Simulation summary

* InB$_{3}$N$_{4}$ [C2/m]: r²SCAN+D3(BJ) unit-cell volume 334.4 Å³, number of formula units Z 4, volume per atom 10.45 Å³
* Rh$_{2}$SiP$_{2}$ [P6$_{3}$/mmc]: r²SCAN unit-cell volume (10 atoms) 150.5 Å³
* TiCuAu$_{8}$ [C2/m]: r²SCAN conventional cell volume 335.5 Å³, number of atoms in the cell 20
* Mg$_{3}$S$_{2}$Se [Cc]: HSE06 unit cell volume (Z = 4) 570.7 Å³